Computed values

compound, symmetry, case, theory, ΔE (RPBE) relative to the lower-lying structure in the trial report [meV per atom]
Fe3Al, Fm-3m, compare: structure, RPBE against the same structure relaxed again, 23